Calculated properties

compound, space group, method, unit cell volume [Å³], number of atoms in the cell, volume per atom [Å³]
B2 PdCu, Pm-3m, r²SCAN, 26.56, 2, 13.28